Q: What does optPBE-vdW give for Cs₂TeBr₄I₂ (space group I4/mmm, No. 139)?
A: The formation energy is -1.3 eV/atom.

Task: estimate the r²SCAN result for LaMgIn (space group Imma, No. 74).
Answer: formation energy -0.5 eV/atom

Q: What does r²SCAN+rVV10 give for MgSn₃Ge₄Te₈ (space group R3m, No. 160)?
A: The formation energy is -0.2 eV/atom.

Q: What does r²SCAN give for ordered CuIn₀.₅Al₀.₅O₂ (space group P3̄m1, No. 164)?
A: The formation energy is -1.7 eV/atom.

Q: What does SCAN give for Co₄AgPd (space group P4/mmm, No. 123) (remark: doubtful: it includes the strain energy of another functional's geometry)?
A: The formation energy is 0.1 eV/atom.

Q: What does r²SCAN give for YCo₄Sn₆ (space group I4̄2m, No. 121)?
A: The formation energy is -0.1 eV/atom.

Q: What does r²SCAN+U give for SrVO(PO₄) (space group C2/c, No. 15)?
A: The formation energy is -2.9 eV/atom.

Q: What does GGA-PBE give for TlHgCl₃ (space group Pnma, No. 62) (remark: it relaxed far from the starting structure)?
A: The formation energy is -0.8 eV/atom.

Q: What does r²SCAN give for Fe₅Pt₂PdNi₂ (space group P4/mmm, No. 123) (remark: doubtful: it includes the strain energy of another functional's geometry)?
A: The formation energy is -0.2 eV/atom.

Task: estimate the r²SCAN result for Fe₇Co₄Ga (space group P1̄, No. 2).
Answer: formation energy -0.1 eV/atom

Task: estimate the r²SCAN result for Ti25Pd27Sn26 (space group R3).
Answer: formation energy -0.6 eV/atom

Q: What does r²SCAN give for ordered MgSnP₁.₅As₀.₅ (space group C2, No. 5)?
A: The formation energy is -0.4 eV/atom.